Computed values

When Zn15CaO16 (Cm, #8) is calculated with B3LYP, the volume of the unit cell is 803.2 Å³ and the number of atoms in the cell is 64.

When ZrIn7Cu16O32 (C2, #5) is calculated with r²SCAN+U, the unit-cell volume (Z = 2) is 1154 Å³.

We ran r²SCAN on AgIr3Sc4 (R-3m, #166) and found that its unit-cell volume (hexagonal axes) is 414.2 Å³ and its number of formula units Z is 3.

We ran PET-OMAD-S (machine-learned potential) on SnAgCd2 (F-43m, #216) and found that its cell volume V (16 atoms) is 338.9 Å³.

When CaTiB2O6 (R-3, #148) is calculated with r²SCAN, the volume of the unit cell (hexagonal axes, 30 atoms) is 312.9 Å³ and the volume per atom is 10.43 Å³.

When MgNi2O3 (Immm) is calculated with HSE, the cell volume (12 atoms) is 109.6 Å³ and the volume per atom is 9.130 Å³.

We ran r²SCAN on In3Au8 (C2/m, #12) and found that its unit cell volume is 407.9 Å³ and its number of atoms in the cell is 22.

When Zn4Pt4Ca (P4_2/nmc, #137) is calculated with r²SCAN, the unit cell volume is 308.2 Å³ and the number of atoms in the cell is 18.

When SnSrNa2S4 (Fmm2, #42) is calculated with r²SCAN, the volume of the conventional unit cell is 768.3 Å³ and the number of formula units Z is 4.

We ran r²SCAN on Os3W7B2C6 (P-6m2, #187) and found that its unit cell volume (18 atoms) is 196.9 Å³.

When SnGe3Pb6 (I-4m2) is calculated with r²SCAN, the cell volume V is 705.2 Å³, the number of formula units Z is 2 and the volume per atom is 35.26 Å³.

We ran r²SCAN on Sr5Ge3O8 (I4mm, #107) and found that its unit cell volume (32 atoms) is 480.8 Å³.

When Ta2NbMn3Co3Ga3 (Imm2) is calculated with MACE-MPA-0 (machine-learned potential), the cell volume V (Z = 2) is 320.8 Å³ and the volume per atom is 13.37 Å³.

When InGa2Sb3 (P3m1, #156) is calculated with r²SCAN, the unit cell volume is 186.1 Å³, the number of atoms in the cell is 6 and the volume per atom is 31.02 Å³.

We ran PET-OMat-S (machine-learned potential) on V2O3 (Ia-3, #206) and found that its unit cell volume is 878.1 Å³ and its number of formula units Z is 16.

When Ga3Mo2B2 (Cmmm, #65) is calculated with r²SCAN+rVV10, the cell volume is 190.1 Å³ and the number of formula units Z is 2.